Calculated properties

NaKSeO4 (I-4, tetragonal) by DFT-HSE06 -> cell volume V (Z = 2) 291.0 Å³, volume per atom 20.79 Å³